DFT results

| Compound | Symmetry | Case | Functional | Result |
|---|---|---|---|---|
| K2PbSn2Se4 | C2/m | - | DFT (PBEsol) | θ_D from the mean sound velocity 160.2 K |
| Ag4AuZn10 | C2/m | - | r2SCAN meta-GGA | intraband plasma frequency 7.63 eV; rms band velocity at the Fermi level 11.4 ×10⁵ m/s; ρ_0λ product 10.2 ×10⁻¹⁶ Ω m²; minimum plasma energy ħω_p 7.41 eV; largest intraband plasma frequency 7.87 eV; product of bulk resistivity and mean free path (ρ_0λ) along the optimal axis 9.67 ×10⁻¹⁶ Ω m² |
| Cmc21 WP2(010) on I4/mmm TiGa3(112) | - | - | r2SCAN+rVV10 | work of separation 1.93 J m⁻²; minimum interfacial distance 2.37 Å; CPD 0.76 eV |
| Ti3MoRe2 | Cmmm | (100)-oriented surface | r2SCAN meta-GGA | work function φ 4.6 eV |
| AlSCl | - | neutral sulfur vacancy in a sheet, cell size N_atoms = 36 | HSEsol | computed largest gap near E_F 3.300 eV; computed energy gap between occupied and unoccupied states 3.300 eV |
| In2SnS | I-42d | biaxially strained by +1.5% in the (001) plane, cell otherwise fixed | r2SCAN meta-GGA | minimum optical phonon frequency ω_min at the Γ point (imaginary modes negative) 44.65 cm^-1 |
| Ba2YRuO6 | Fm-3m | - | r2SCAN meta-GGA | magnetic moment 0.0 Bohr magnetons per atom |
| ordered Sn0.5Ge0.5O | Pc | biaxially strained by +1% in the (010) plane, cell otherwise fixed | r2SCAN+rVV10 | computed E_g 2.0 eV |